Calculated properties

Crystal; Space group; Case; Method; Remark; Result
Al1 P1 S4; P-42c; S_{i}; r²SCAN+rVV10 with HSE06 band edges; -; "0–0 transition energy for hole capture starting from charge state -2 2.50 eV; reorganisation energy λ for hole capture by a centre of charge -2 0.60 eV; average vibrational quantum for hole capture by a center of charge -2 34 meV; lower-bound Huang-Rhys factor for capture of a hole by the defect with charge -2 17.7; classical barrier for nonradiative hole capture in charge state -2 1.52 eV; PL band maximum ħω_max for radiative capture of a VBM hole in charge state -2 1.91 eV"
ScVO4; Cmcm; interstitial O; r²SCAN with HSE06 band edges; -; "0–0 transition energy for hole capture starting from charge state -2 2.75 eV; reorganisation energy λ for hole capture by a centre of charge -2 0.94 eV; average vibrational quantum for hole capture by a center of charge -2 64 meV; lower-bound Huang-Rhys factor for capture of a hole by the defect with charge -2 14.7; classical barrier for nonradiative hole capture in charge state -2 0.87 eV; PL band maximum ħω_max for radiative capture of a VBM hole in charge state -2 1.81 eV"
C8H4F3N; P21/c; H vacancy, site 4e at 0.1 0.15 0.89; r²SCAN+rVV10 with HSE06 band edges; -; "zero-phonon line (ZPL) for electron capture at q = +1 2.41 eV; reorganisation energy λ for electron capture by a centre of charge +1 0.30 eV; ⟨ħω⟩ (e⁻ capture, initial q = +1) 171 meV; classical NMP barrier (e⁻ capture, initial charge state +1) 3.65 eV; peak photon energy emitted if electron capture by the +1 charge state is radiative 2.11 eV; full width at half maximum of the emission band at 300 K for electron capture at charge +1 0.54 eV"
S3 Sb2; C2/m; Mn_{Sb}, site 4i at 0.25 0 0.68; r²SCAN+rVV10 with HSE06 band edges; -; "zero-phonon line (ZPL) for electron capture at q = 0 1.20 eV; reorganisation energy λ for electron capture by a centre of charge 0 0.51 eV; ⟨ħω⟩ (e⁻ capture, initial q = 0) 30 meV; lower-bound estimate of the Huang–Rhys parameter S for electron trapping in charge state 0 17.1; classical NMP barrier (e⁻ capture, initial charge state 0) 0.23 eV; peak photon energy emitted if electron capture by the 0 charge state is radiative 0.68 eV"
Hf7ZrO16 (hafnium zirconium oxide); P-1; Al_{Zr}; r²SCAN with HSE06 band edges; -; "zero-phonon line (ZPL) for electron capture at q = 0 4.45 eV; reorganisation energy λ for electron capture by a centre of charge 0 1.24 eV; ⟨ħω⟩ (e⁻ capture, initial q = 0) 51 meV; lower-bound estimate of the Huang–Rhys parameter S for electron trapping in charge state 0 24.3; classical NMP barrier (e⁻ capture, initial charge state 0) 2.06 eV; peak photon energy emitted if electron capture by the 0 charge state is radiative 3.21 eV"
Li2TaNbO6 (lithium tantalum niobium oxide); R3; F_{O}, site 9b at 0.05 0.34 0.78; hybrid DFT (HSE06); further charges may be stable; "0–0 transition energy for hole capture starting from charge state 0 4.44 eV; reorganisation energy λ for hole capture by a centre of charge 0 0.66 eV; average vibrational quantum for hole capture by a center of charge 0 96 meV; lower-bound Huang-Rhys factor for capture of a hole by the defect with charge 0 6.8; classical barrier for nonradiative hole capture in charge state 0 5.46 eV; PL band maximum ħω_max for radiative capture of a VBM hole in charge state 0 3.78 eV"
AgCu2PS4; I-42m; S vacancy; r²SCAN with HSE06 band edges; -; "0–0 transition energy for hole capture starting from charge state -2 1.86 eV; reorganisation energy λ for hole capture by a centre of charge -2 0.36 eV; average vibrational quantum for hole capture by a center of charge -2 17 meV; classical barrier for nonradiative hole capture in charge state -2 1.59 eV; PL band maximum ħω_max for radiative capture of a VBM hole in charge state -2 1.50 eV; full width at half maximum of the emission band at 300 K for hole capture at charge -2 0.33 eV"
beta-BaAlF5; -; F_{i}; r²SCAN with HSE06 band edges; -; "zero-phonon line (ZPL) for electron capture at q = 0 6.87 eV; reorganisation energy λ for electron capture by a centre of charge 0 2.63 eV; ⟨ħω⟩ (e⁻ capture, initial q = 0) 57 meV; classical NMP barrier (e⁻ capture, initial charge state 0) 1.71 eV; peak photon energy emitted if electron capture by the 0 charge state is radiative 4.24 eV; full width at half maximum of the emission band at 300 K for electron capture at charge 0 1.02 eV"